Computed values

CdCl2-type NiCl2 (space group R-3m); HSEsol; ε_s: 5
ZnAl2O4 spinel, uniaxial strain ε = -1.5% along [111]; r2SCAN; ε_s: 8 [observed: unstrained ZnAl2O4 (spinel, Fd-3m): static permittivity = 8.5 (ceramic, microwave frequency)]
HgTi2O5 (space group P-1); r2SCANh; ε_s: 20
SrCaOTe (space group P63mc); r2SCAN+D3(BJ)-ATM; ε_s: 10